First-principles data

Formula	Space group	Theory	Unit cell volume [Å³]	Number of atoms in the cell
CdAu2Sn	Fm-3m	PBEsol	317.4	16